Computed values

r²SCAN+rVV10 predicts that Cl6KNp [R-3] has a mean electron mass of 9.20 electron masses.
DFT-r2SCAN predicts that RbGa3P6O20 [C2221] has a mean electron mass of 0.56 electron masses.
r²SCAN+rVV10 predicts that CsLi2Se4Ta [Ama2] has a mean electron mass of 2.00 electron masses.
DFT-r2SCAN gives Bi2Cs2CuKRb2 [R-3m] a mean electron mass of 0.17 electron masses.
DFT-r2SCAN predicts that O4Rb4Ru [I4/m] has a mean electron mass of 40.00 electron masses.
DFT-r2SCAN gives beta-zinc(II) oxalate a mean electron mass of 3.10 electron masses.
r²SCAN+rVV10 predicts that Rb2S7Sb4 [P-1] has a mean electron mass of 1.30 electron masses.
DFT-r2SCAN gives antimony dioxide (SbO2) [Pna2_1] a mean electron mass of 0.82 electron masses.
DFT-HSE06 predicts that AgLiSb2Sr2 [P-6m2] has a mean electron mass of 0.30 electron masses.
DFT (LDA) predicts that Ge2O8SiSn [Cmmm] (+1.6% uniaxial strain along [010]) has a mean electron mass of 0.25 electron masses.
DFT-PBEsol predicts that AlAsIn4P4 [R3m] (-1% biaxial strain in the (11-20) plane) has a mean electron mass of 0.06 electron masses.
DFT-PBEsol predicts that Ag2HgS2Se2Si [C2] (remark: doubtful: the gap is so narrow that the bands may be inverted) has a mean electron mass of 0.10 electron masses.